With HSE06 defect energies with mass action, we obtain for WS2 grown at 1100 °C (anion share 0.9) with Nb at a doping level of 10^20.5 cm⁻³ (remark: an upper limit) a log10 of the compensating charge per cm³ of 12.
With HSE (25% exact exchange in Si, 33% in Ge) defect energies with mass action, we obtain for Ga-doped Si with a doping level of 10^17.2 cm⁻³ and a growth temperature of 850 °C (remark: an upper limit) a log10 of the compensating charge per cm³ of 12.